Computed values

CsTiON (space group Pca2$_1$) by DFT-r2SCAN → ΔE(VB1–VB2) 0.00 eV
Ca$_2$AsP (space group P-6m2) by r2SCAN+rVV10 → ΔE(VB1–VB2) 0.00 eV
C$_2$H$_6$BaN$_8$O$_4$ (space group C2/c) by r2SCAN+rVV10 → ΔE(VB1–VB2) 0.00 eV
KAg2PSe3S (space group Cm) by r2SCAN+rVV10 → ΔE(VB1–VB2) 0.96 eV
TmYH$_2$Br$_4$ (space group P-6m2) by r2SCAN+rVV10 → ΔE(VB1–VB2) 0.31 eV
K$_5$NaBr$_6$ (space group C2/m) by r2SCAN+rVV10 → ΔE(VB1–VB2) 0.00 eV
CsAl(SeO4)2 (space group P-3) by DFT-r2SCAN → ΔE(VB1–VB2) 0.00 eV
C$_8$H$_{11}$Cl$_2$CuN$_2$ (space group P-1) by r2SCAN+rVV10 → ΔE(VB1–VB2) 0.19 eV
FrLi(NH2)2 (space group P6222) by DFT-r2SCAN → ΔE(VB1–VB2) 0.13 eV
LiTiON (space group Pmmn) by DFT-r2SCAN → ΔE(VB1–VB2) 0.23 eV
C$_6$H$_{18}$Cl$_2$N$_2$O$_2$Zn (space group P2$_1$) by r2SCAN+rVV10 → ΔE(VB1–VB2) 0.00 eV
AgCuTiS$_3$ (space group P2$_1$/m) by DFT-r2SCAN → ΔE(VB1–VB2) 0.52 eV
BHSe (space group C2/m) by r2SCAN+rVV10 → ΔE(VB1–VB2) 0.02 eV
PbZnIn$_2$O$_6$ (space group R3) by DFT-r2SCAN → ΔE(VB1–VB2) 0.00 eV
C$_{15}$H$_{11}$ClO$_2$ (space group P2$_1$) by r2SCAN+rVV10 → ΔE(VB1–VB2) 0.00 eV
C$_{10}$H$_{11}$BrO$_2$ (space group P2$_1$) by r2SCAN+rVV10 → ΔE(VB1–VB2) 0.00 eV
LiBaSb (space group P6$_3$/mmc) by r2SCAN+rVV10 → ΔE(VB1–VB2) 0.00 eV
Rb2PbGeCl6 (space group P1) by r2SCAN+rVV10 → ΔE(VB1–VB2) 2.29 eV
CsKNa2S2 (space group P4mm) by r2SCAN+rVV10 → ΔE(VB1–VB2) 0.00 eV
RbTl$_2$CdCl$_5$ (space group Immm) by r2SCAN+rVV10 → ΔE(VB1–VB2) 0.61 eV
Rb3LiTi7O16 (space group P1) by DFT-r2SCAN → ΔE(VB1–VB2) 0.17 eV
MgGa2O4 (space group P4122) by DFT-r2SCAN → ΔE(VB1–VB2) 0.00 eV
Na2BaSiS4 (space group I-42m) by r2SCAN+rVV10 → ΔE(VB1–VB2) 0.23 eV
ZnScInS$_3$ (space group Cmcm) by DFT-r2SCAN → ΔE(VB1–VB2) 0.74 eV